Within PBEsol+DMFT, TaMoIr2 (space group Cmmm) is found to have a linear specific heat coefficient γ of 7.060 mJ/(mol K²).